Simulation summary

Calculations on NaAlP (C2/m) with AFQMC on cohesion (against r²SCAN) yield a correction by AFQMC to the cohesive energy of 0.01 eV per atom.